Simulation summary

## Rb2Al2Sb2O7 [P-3m1], holes
HSE06+SOC results
absolute Seebeck coefficient S(T = 600 K) at doping level N = 1e+18 cm⁻³: 787 uV/K
absolute Seebeck coefficient S(T = 600 K) at doping level N = 1e+19 cm⁻³: 588 uV/K
absolute Seebeck coefficient S(T = 600 K) at doping level N = 1e+20 cm⁻³: 390 uV/K
absolute Seebeck coefficient S(T = 600 K) at doping level N = 1e+21 cm⁻³: 190 uV/K